First-principles data

compound, space group, functional, remark, result
BiIn2LiSeS, Imm2, PET-OMAD-S (machine-learned potential), -, conventional cell volume (12 atoms) 337.6 Å³; volume per atom 28.13 Å³
Ti2LaKO6, I-42m, PBEsol, -, unit cell volume 235.1 Å³; number of atoms in the cell 20
NbFeP, F-43m, PET-OMat-S (machine-learned potential), -, unit cell volume (12 atoms) 173.2 Å³; volume per atom 14.43 Å³
InAl3Sb4, P-43m, mBEEF, -, unit-cell volume 245.3 Å³; number of atoms in the cell 8; volume per atom 30.67 Å³
BiInRb2Br6, Fm-3m, PBEsol, -, conventional cell volume 1567 Å³; number of formula units Z 4; volume per atom 39.17 Å³
AlGa2N3, Imm2, r2SCAN+rVV10, -, conventional cell volume (Z = 2) 131.9 Å³
Pb5S2Te3, C2/m, PBEsol, doubtful: it relaxed to a cell whose proportions differ from the given one's by over 8%, volume of the unit cell 601.7 Å³; number of formula units Z 2
AlTlZnSe3Te, P1, PBEsol, -, unit cell volume 188.7 Å³; number of atoms in the cell 7; volume per atom 26.95 Å³
LaCuCdP2, P3m1, BEEF-vdW, -, conventional cell volume 109.8 Å³; number of formula units Z 1
Cs2O8IBr, I-4m2, SG4, -, cell volume 528.5 Å³; number of formula units Z 2
ZnCdTe2, R3m, vdW-DF-cx+U, -, volume of the unit cell (hexagonal axes) 373.3 Å³; number of formula units Z 3
Zn2SiO4, I-42d, rigid-ion Morse (force field), -, unit cell volume (28 atoms) 317.2 Å³
MoWTa2S8, Pmm2, PBE+D3(BJ), -, unit cell volume 216.9 Å³; number of formula units Z 1; volume per atom 18.07 Å³
CdMgCs2As2, P-4m2, PBEsol, -, cell volume V 182.1 Å³; number of formula units Z 1; volume per atom 30.34 Å³
Mo5Nb, P-3m1, TM, -, cell volume V (Z = 1) 95.40 Å³
Fe5V12B2, Cmmm, PBEsol, -, volume of the unit cell 427.9 Å³; number of atoms in the cell 38
CrCuF6, R-3, r2SCAN, -, "unit cell volume (hexagonal axes, Z = 3) 265.9 Å³"
Ir2Sr3Ba5, Ibam, r2SCAN, -, volume of the unit cell 1989 Å³; number of formula units Z 4
PtTeBr2, P21/m, r2SCAN+rVV10+SOC, -, cell volume 228.9 Å³; number of formula units Z 2
MgGeSbAs, I212121, HSE12, -, conventional cell volume (16 atoms) 440.5 Å³
AuCs5As2, R-3m, r2SCAN, -, "cell volume V (hexagonal axes, 24 atoms) 965.6 Å³"
In6Rh4La, I-42m, r2SCAN, -, volume of the conventional unit cell (22 atoms) 476.9 Å³
CuSiB6, Pbcn, HSEsol, -, conventional cell volume 559.4 Å³; number of atoms in the cell 64; volume per atom 8.740 Å³
C40H18F10O8, P-1, r2SCAN+rVV10, -, unit cell volume (76 atoms) 795.7 Å³